DFT results

## ZrTi3O8 (I-42m)
rigid-ion Morse (force field) results
unit cell volume: 270.9 Å³
number of atoms in the cell: 24
volume per atom: 11.29 Å³

## Ba3(VO)2(PO4)4 (P-1)
DFT-r2SCAN results
volume of the unit cell: 381.5 Å³
number of formula units Z: 1

## NaCu2 (Fd-3m)
DFT-PBEsol results
unit cell volume (Z = 8): 360.2 Å³
volume per atom: 15.01 Å³

## Th3InN (Pm-3m)
DFT-r2SCAN results
cell volume V: 125.5 Å³
number of atoms in the cell: 5